DFT results

When PtCu3 intermetallic (I4/mmm) is calculated with PET-OMAD-S (machine-learned potential), the minimum optical phonon frequency ω_min at the Γ point (imaginary modes negative) is 88.85 cm^-1, the linear CTE α_avg (300 K) is 13.47 ppm/K, the Grüneisen coefficient at a temperature of 300 K is 2.425, the heat capacity at constant pressure (300 K) is 97.52 J/(mol K) and the entropy (298.15 K) is 138.16 J/(mol K).
We ran DFT-PBEsol on BAl3P3As (Pmm2) and found that its minimum optical phonon frequency ω_min at the Γ point (imaginary modes negative) is 79.31 cm^-1, its linear CTE α_avg (300 K) is 3.242 ppm/K, its Grüneisen coefficient at a temperature of 300 K is 0.503, its heat capacity at constant pressure (300 K) is 162.48 J/(mol K) and its entropy (298.15 K) is 168.40 J/(mol K).
We ran DFT-r2SCAN on Sr2PtPd intermetallic (Fm-3m) and found that its minimum optical phonon frequency ω_min at the Γ point (imaginary modes negative) is 57.84 cm^-1, its linear CTE α_avg (300 K) is 17.11 ppm/K, its Grüneisen coefficient at a temperature of 300 K is 1.734, its heat capacity at constant pressure (300 K) is 101.24 J/(mol K) and its entropy (298.15 K) is 198.68 J/(mol K).
When barium platinate (BaPtO3) (Cmcm) is calculated with PET-OMAD-S (machine-learned potential), the minimum optical phonon frequency ω_min at the Γ point (imaginary modes negative) is 79.42 cm^-1, the linear CTE α_avg (300 K) is 7.956 ppm/K, the Grüneisen coefficient at a temperature of 300 K is 1.445, the heat capacity at constant pressure (300 K) is 101.50 J/(mol K) and the entropy (298.15 K) is 113.25 J/(mol K).
When YWN3 (yttrium tungsten nitride) (P2_1/m) is calculated with DFT-PBEsol, the minimum optical phonon frequency ω_min at the Γ point (imaginary modes negative) is 75.46 cm^-1, the linear CTE α_avg (300 K) is 4.867 ppm/K, the Grüneisen coefficient at a temperature of 300 K is 0.650, the heat capacity at constant pressure (300 K) is 91.95 J/(mol K) and the entropy (298.15 K) is 100.40 J/(mol K).
We ran DFT-PBEsol on WC-type tantalum arsenide (TaAs) and found that its minimum optical phonon frequency ω_min at the Γ point (imaginary modes negative) is 248.9 cm^-1, its linear CTE α_avg (300 K) is 5.953 ppm/K, its Grüneisen coefficient at a temperature of 300 K is 1.443, its heat capacity at constant pressure (300 K) is 46.92 J/(mol K) and its entropy (298.15 K) is 60.62 J/(mol K).
We ran DFT-r2SCAN on BaSr2O3 (barium strontium oxide) (P-3m1) and found that its minimum optical phonon frequency ω_min at the Γ point (imaginary modes negative) is 67.74 cm^-1, its linear CTE α_avg (300 K) is 12.81 ppm/K, its linear thermal expansion coefficient perpendicular to the c axis at 300 K is 12.87 ppm/K, its linear thermal expansivity along c at 300 K is 12.69 ppm/K, its Grüneisen coefficient at a temperature of 300 K is 1.629 and its heat capacity at constant pressure (300 K) is 139.20 J/(mol K).
When Ba2AuAs (barium gold arsenide) (Fm-3m) is calculated with PET-OMAD-S (machine-learned potential), the minimum optical phonon frequency ω_min at the Γ point (imaginary modes negative) is 53.72 cm^-1, the linear CTE α_avg (300 K) is 20.49 ppm/K, the Grüneisen coefficient at a temperature of 300 K is 1.769, the heat capacity at constant pressure (300 K) is 101.80 J/(mol K) and the entropy (298.15 K) is 214.12 J/(mol K).
When Mg2NiIr (Fm-3m) is calculated with DFT-r2SCAN, the minimum optical phonon frequency ω_min at the Γ point (imaginary modes negative) is 152.1 cm^-1, the linear CTE α_avg (300 K) is 11.70 ppm/K, the Grüneisen coefficient at a temperature of 300 K is 1.704, the heat capacity at constant pressure (300 K) is 92.64 J/(mol K) and the entropy (298.15 K) is 116.88 J/(mol K).
As measured, AgInTe2 (I-42d) has a linear thermal expansion coefficient of 5.5 10⁻⁶/K. When AgInTe2 (P-4m2) is calculated with DFT-PBEsol, the minimum optical phonon frequency ω_min at the Γ point (imaginary modes negative) is 32.04 cm^-1, the linear CTE α_avg (300 K) is 5.174 ppm/K, the Grüneisen coefficient at a temperature of 300 K is 0.566, the heat capacity at constant pressure (300 K) is 97.56 J/(mol K) and the entropy (298.15 K) is 189.40 J/(mol K).
We ran PET-OMAD-S (machine-learned potential) on AlGa3BSb5 (Imm2) and found that its minimum optical phonon frequency ω_min at the Γ point (imaginary modes negative) is 43.96 cm^-1, its linear CTE α_avg (300 K) is 5.331 ppm/K, its Grüneisen coefficient at a temperature of 300 K is 0.621, its heat capacity at constant pressure (300 K) is 230.0 J/(mol K) and its entropy (298.15 K) is 353.0 J/(mol K).
When Ti3Te (titanium telluride) (Pm-3n) is calculated with PET-OMAD-S (machine-learned potential), the minimum optical phonon frequency ω_min at the Γ point (imaginary modes negative) is 98.13 cm^-1, the linear CTE α_avg (300 K) is 11.92 ppm/K, the Grüneisen coefficient at a temperature of 300 K is 1.809, the heat capacity at constant pressure (300 K) is 95.52 J/(mol K) and the entropy (298.15 K) is 125.20 J/(mol K).
When PtRh3 (Cmmm) is calculated with DFT-PBEsol, the minimum optical phonon frequency ω_min at the Γ point (imaginary modes negative) is 122.8 cm^-1, the linear CTE α_avg (300 K) is 7.863 ppm/K, the Grüneisen coefficient at a temperature of 300 K is 2.361, the heat capacity at constant pressure (300 K) is 100.24 J/(mol K) and the entropy (298.15 K) is 133.12 J/(mol K).
When AlCdAsS (R3m) is calculated with DFT-r2SCAN, the minimum optical phonon frequency ω_min at the Γ point (imaginary modes negative) is 58.10 cm^-1, the linear CTE α_avg (300 K) is 5.213 ppm/K, the Grüneisen coefficient at a temperature of 300 K is 0.681, the heat capacity at constant pressure (300 K) is 90.24 J/(mol K) and the entropy (298.15 K) is 123.20 J/(mol K).
We ran DFT-r2SCAN on Ba3PCl3 (Pm-3m) and found that its minimum optical phonon frequency ω_min at the Γ point (imaginary modes negative) is 47.92 cm^-1, its linear CTE α_avg (300 K) is 10.09 ppm/K, its Grüneisen coefficient at a temperature of 300 K is 0.882, its heat capacity at constant pressure (300 K) is 170.87 J/(mol K) and its entropy (298.15 K) is 309.05 J/(mol K).
We ran DFT-PBEsol on ordered AlP0.8As0.2 (I-4m2) and found that its minimum optical phonon frequency ω_min at the Γ point (imaginary modes negative) is 84.12 cm^-1, its average high-frequency dielectric constant is 8.558, its linear CTE α_avg (300 K) is 2.501 ppm/K, its Grüneisen coefficient at a temperature of 300 K is 0.379, its heat capacity at constant pressure (300 K) is 41.90 J/(mol K) and its entropy (298.15 K) is 46.54 J/(mol K).